Computed values

| compound | space group | functional | result |
|---|---|---|---|
| Cu$_3$Ag | Pmmn, orthorhombic | LDA | theoretical band gap 0.00 eV |
| Ga$_3$B$_4$N$_6$As | R3m, rhombohedral | PET-MAD-S 1.6 (machine-learned potential) | elastic constant C44 85.31 GPa; Poisson's ratio (Hill average) 0.348; longitudinal speed of sound in a polycrystal 7.826 km/s; transverse speed of sound in a polycrystal 3.779 km/s; elastic Debye temperature 600.9 K |